First-principles data

FeIrO4 [P21/c] by r2SCAN+U -> ρ 8.16 g/cm³, total density of states (TDOS) at E_F 0.237 per eV per atom
CoFe [Fd-3m] by PBEsol -> ρ 9.016 g/cm³, average nearest-neighbor distance 2.463 Å, unit cell dimension a 6.967 Å; vs measured: CoFe (wairauite, Pm-3m): density 8.23 g/cm³ (calculated from X-ray cell)
orthorhombic KGaGe2O6 [C222_1] by r²SCAN -> ρ 3.55 g/cm³, energy above the convex hull of competing phases 31 meV atom⁻¹, atomization energy per atom 4.79 eV/atom
B11 TiAg [P4/nmm] by PBEsol -> ρ 7.780 g/cm³, average nearest-neighbor distance 2.822 Å, unit cell dimension a 2.876 Å, c-axis length 8.039 Å, average distance from the Ag site to its 12 nearest neighbors 2.884 Å; vs measured: a = 4.11 Å (tP4)
tetragonal Ca3Cu4Ge [I4/mcm] by r²SCAN -> ρ 4.30 g/cm³, energy above the convex hull of competing phases 279 meV atom⁻¹, atomization energy per atom 3.28 eV/atom, total density of states (TDOS) at E_F 0.17 per eV per atom
orthorhombic CsFeO2 [Pnma] by r2SCAN+U -> ρ 4.86 g/cm³
triclinic KGaSn2S6 [P1] by r²SCAN -> ρ 3.31 g/cm³, energy above the convex hull of competing phases 27 meV atom⁻¹, atomization energy per atom 3.56 eV/atom
USiSe [I4/mmm] by r²SCAN -> ρ 8.79 g/cm³, energy above the convex hull of competing phases 79 meV atom⁻¹, atomization energy per atom 5.22 eV/atom, total density of states (TDOS) at E_F 0.71 per eV per atom; vs measured: USiSe (tetragonal, P4/nmm): density 8.98 g/cm³ (X-ray density)